Within r2SCAN+rVV10 shifted to the HSE06 gap, monoclinic Tl₃Tm₂SbS₆ [C2/m] is found to have a n(0) of 3.00, an optical permittivity ε_opt of 8.99, an index of refraction at 589 nm of 3.57, an optical anisotropy Δn in the long-wavelength limit of 0.043, a Δn at 589 nm of 0.072 and a direct absorption edge (α = 1 μm⁻¹) of 1.78 eV. Within r2SCAN+rVV10, monoclinic CsTl₂ZrBr₈ [P2/m] is found to have a visible light transmittance of a 10 nm film of 95 %, a hyperbolic bandwidth of 1.20 eV and an average interband ε₂ between 800 and 2500 nm of 0.06. orthorhombic Cu₂GaSbS₄ [Pmn2₁] was studied in r²SCAN, where its 3d orbital population per Cu atom (occupied states) equals 9.7, its band center ε_3d − E_VBM of occupied Cu states equals -1.85 eV, its 4s orbital population per Ga atom (occupied states) equals 1.0, its band center ε_4s − E_VBM of occupied Ga states equals -8.75 eV, its 4p orbital population per Ga atom (occupied states) equals 1.7 and its 5s orbital population per Sb atom (occupied states) equals 1.9. Within r2SCAN+rVV10, Au (001) on top of K-terminated KMgF₃ (001) (remark: this method failed a lab check: a work of adhesion's change between two substrates) is found to have an interfacial cleavage energy of 0.36 J/m2, an adhesion energy Wad (capped at twice the metal's surface energy) of 0.36 J/m2 and a contact angle θ of 138 deg. monoclinic Sr₂MgIr₂ [C2/c] was studied in r²SCAN, where its volume equals 24.3 Å³ per atom. Within LDA, cubic BePb₃S₄ [P-43m] (using the BeCd₃S₄ cell parameters) is found to have a density of states within about 0.2 eV of the Fermi energy of 0.428 states/eV per atom. orthorhombic ZrRuPtZn [Pmmm] was studied in SevenNet-l3i5 (machine-learned potential), where its E_form equals -0.65 eV/atom. Within r²SCAN, RuO(PO4) [C2/c] (at 600 K) is found to have an upper cut-off frequency enclosing 50% of the integrated spectral thermal conductivity κ(ω) for 100 nm grains of 105 1/cm and an upper cut-off frequency enclosing 90% of the integrated spectral thermal conductivity κ(ω) for 100 nm grains of 621 1/cm. tetragonal Sr₄Fe₃MoO₁₂ [P4/mmm] was studied in r2SCAN+U shifted to the HSE06 gap, where its computed absorption onset relative to the band gap equals 0.24 eV, its direct absorption edge (α = 10 μm⁻¹) equals 1.55 eV, its absorption coefficient at 589 nm from direct transitions equals 15 per μm and its limiting efficiency of a 0.5-micrometre-thick solar cell based on the direct absorption spectrum equals 24.5 %. Hf2ZrIrN [Cmcm] was studied in PET-OMat-S (machine-learned potential), where its lowest zone-centre optic mode frequency (negative when imaginary) equals 67.46 1/cm. triclinic C₉H₁₂N₄S [P-1] was studied in r2SCAN+rVV10, where its average electron effective mass equals 46.00 mₑ. Within r²SCAN, ScZr4Ru [C2/m] is found to have a bare Drude plasma energy of 3.04 eV, a lowest principal unscreened plasma frequency of 2.96 eV, a lowest-energy plasmon of 15.91 eV, an αs (opaque sample) of 41 %, a visible light transmittance of a 10 nm film of 19 % and a hyperbolic bandwidth of 0.00 eV. rhombohedral PbLu₂Br₂ [R-3m] was studied in r2SCAN+rVV10 shifted to the HSE06 gap, where its computed absorption onset relative to the band gap equals 0.78 eV, its direct absorption edge (α = 10 μm⁻¹) equals 1.10 eV and its limiting efficiency of a 0.5-micrometre-thick solar cell based on the direct absorption spectrum equals 2.6 %. Within r2SCAN+rVV10 shifted to the HSE06 gap, InSeBr [C2/m] is found to have a computed absorption onset relative to the band gap of 0.13 eV, a direct absorption edge (α = 10 μm⁻¹) of 3.52 eV, an absorption coefficient at 589 nm from direct transitions of 0.00 per μm and a limiting efficiency of a 0.5-micrometre-thick solar cell based on the direct absorption spectrum of 13.4 %. Within HSE12, trigonal PbBeZn₂Te₄ [P3m1] is found to have an average electron effective mass of 0.74 mₑ. Within HSE06, monoclinic CaEuBr₄ [P2/m] is found to have a computed band-gap energy of 3.33 eV.